Task: estimate the MACE-MPA-0 (machine-learned potential) result for rhombohedral Ti4C3N in R-3m.
Answer: conventional cell volume (hexagonal axes, Z = 3) 240.9 Å³ and volume per atom 10.04 Å³

Q: What does r2SCAN+rVV10 give for Ho6ZnSe4 in Cmcm?
A: The conventional cell volume (Z = 4) is 1066 Å³.

Q: What does PET-OMat-S (machine-learned potential) give for tetragonal La2CoAlO6 in P4/mmm?
A: The conventional cell volume is 110.9 Å³ and the number of atoms in the cell is 10.

Q: What does r2SCAN+rVV10 give for rhombohedral Hg3InBr3Cl3 in R-3?
A: The conventional cell volume (hexagonal axes) is 1808 Å³ and the number of atoms in the cell is 60.